r²SCAN+rVV10 predicts that SnCu2PS4F (space group C2) has a formation energy of -0.70 eV per atom.